cubic Ta2C3 in I-43d by r2SCAN → average volume per atom 10.1 Å3/atom
monoclinic PtSb in P21/m, Sb-121 Moessbauer spectrometry by r2SCAN → isomer shift (IS) at the Sb site relative to InSb -0.77 mm/s, e²qQ for Sb 2.71 mm/s, EFG tensor eigenvalue V_zz for Sb -6.17 ×10²¹ V/m², quadrupole asymmetry parameter for antimony 0.52